DFT results

crystal	symmetry	theory	result
C6H6CoNO3P	P-1	r2SCAN+rVV10	nearest neighbours (H–C) 1.08 Å; nearest neighbours (N–C) 1.34 Å; nearest neighbours (C–C) 1.38 Å; nearest neighbours (P–O) 1.53 Å; nearest neighbours (Co–O) 1.93 Å
Tl2Te	C2/c	r2SCAN+rVV10	nearest neighbours (Tl–Te) 3.14 Å
TlBiIn2I6	R3	r2SCAN+rVV10	nearest neighbours (Bi–I) 3.08 Å; nearest neighbours (Tl–I) 3.36 Å; nearest neighbours (In–I) 3.45 Å
Lu3U2O10	C2/m	r2SCAN+U	nearest neighbours (U–O) 2.16 Å; nearest neighbours (Lu–O) 2.29 Å
GaIrO4	P21/c	DFT-r2SCAN	nearest neighbours (Ir–O) 1.93 Å; nearest neighbours (Ga–O) 1.95 Å
LaPd2Ag	R-3m	DFT-r2SCAN	nearest neighbours (Pd–Ag) 2.73 Å; nearest neighbours (La–Pd) 2.94 Å
LaYBi	I4/mmm	r2SCAN+rVV10	nearest neighbours (Y–Bi) 3.15 Å; nearest neighbours (La–La) 3.19 Å
In2USnO8	Cmmm	DFT-r2SCAN	nearest neighbours (Sn–O) 2.00 Å; nearest neighbours (U–O) 2.04 Å; nearest neighbours (In–O) 2.12 Å
CsTlCuCl6	C2	r2SCAN+U+rVV10	nearest neighbours (Cu–Cl) 2.29 Å; nearest neighbours (Tl–Cl) 2.51 Å; nearest neighbours (Cs–Cl) 3.38 Å
Ru5AlSi4	P4/mmm	DFT-r2SCAN	nearest neighbours (Ru–Si) 2.46 Å; nearest neighbours (Ru–Al) 2.59 Å
V6IrAu	Pm-3	DFT-r2SCAN	nearest neighbours (V–V) 2.34 Å; nearest neighbours (V–Ir) 2.67 Å; nearest neighbours (V–Au) 2.70 Å
BaPd5Si3	Cmcm	DFT-r2SCAN	nearest neighbours (Pd–Si) 2.35 Å; nearest neighbours (Ba–Si) 3.43 Å
Ca3Ir2Sn4	C2/m	DFT-r2SCAN	nearest neighbours (Ir–Sn) 2.55 Å; nearest neighbours (Ca–Ir) 3.11 Å; nearest neighbours (Ca–Sn) 3.27 Å
BaSr3Bi2O	I4mm	r2SCAN+rVV10	nearest neighbours (Sr–O) 2.53 Å; nearest neighbours (Ba–Bi) 3.42 Å; nearest neighbours (Sr–Bi) 3.47 Å
lanthanum pyrosilicate	P1	DFT-r2SCAN	nearest neighbours (Si–O) 1.59 Å; nearest neighbours (La–O) 2.36 Å
Sc2ZrNi4Ge2Si2	Immm	DFT-r2SCAN	nearest neighbours (Ni–Si) 2.31 Å; nearest neighbours (Ni–Ge) 2.39 Å; nearest neighbours (Sc–Ge) 2.77 Å; nearest neighbours (Zr–Si) 2.78 Å